AlWO4 (P21/c)
functional: r2SCAN+U and HSE06
static dielectric constant: 26.8